Q: What does r²SCAN give for Ba2Pd4Sn3As (P-4m2, No. 115)?
A: The bare plasma frequency ω_pl is 3.70 eV, the Fermi-surface rms average of v_F is 5.05 ×10⁵ m/s, the resistivity–mean free path product (ρλ) is 19.8 ×10⁻¹⁶ Ω m², the minimum plasma frequency is 2.26 eV, the maximum Drude plasma frequency is 4.24 eV and the resistivity–mean free path product along the best axis is 14.8 ×10⁻¹⁶ Ω m².